{"compound": "In2PdNi", "space_group": "P4/mmm", "method": "r2SCAN", "cell volume V [Å³]": 65.08, "number of formula units Z": 1}
{"compound": "AuSr2Si3", "space_group": "Fddd", "method": "r2SCAN", "cell volume V (96 atoms) [Å³]": 2263}
{"compound": "Cr4InS8", "space_group": "F-43m", "method": "r2SCAN", "cell volume V (52 atoms) [Å³]": 1021}
{"compound": "graphite (carbon)", "space_group": "P6_3/mmc", "method": "revPBE", "remark": "it relaxed far from the starting structure", "cell volume V (4 atoms) [Å³]": 58.92, "volume per atom [Å³]": 14.73}
{"compound": "Pt2DyGe2", "space_group": "P4/nmm", "method": "r2SCAN", "cell volume V (10 atoms) [Å³]": 183.4, "volume per atom [Å³]": 18.34}
{"compound": "Li2AsPSe4", "space_group": "Cm", "method": "r2SCAN", "cell volume V [Å³]": 343.7, "number of formula units Z": 2}
{"compound": "In4La2CaSr", "space_group": "R-3m", "method": "r2SCAN", "cell volume V (hexagonal axes) [Å³]": 742.8, "number of formula units Z": 3}
{"compound": "LaY3O6", "space_group": "P3m1", "method": "PBEsol", "cell volume V [Å³]": 139.4, "number of atoms in the cell": 10}
{"compound": "Ga4Au3PdY2", "space_group": "P-4m2", "method": "r2SCAN+rVV10", "cell volume V (10 atoms) [Å³]": 189.7}
{"compound": "BN2H7", "space_group": "Pbcn", "method": "r2SCAN+rVV10", "cell volume V (80 atoms) [Å³]": 581.6, "volume per atom [Å³]": 7.270}
{"compound": "PdIr2Y3", "space_group": "P4/mmm", "method": "MACE-MPA-0 (machine-learned potential)", "cell volume V [Å³]": 124.8, "number of atoms in the cell": 6}
{"compound": "NbSnHf2O8", "space_group": "Amm2", "method": "PET-OMat-S (machine-learned potential)", "cell volume V [Å³]": 278.5, "number of atoms in the cell": 24}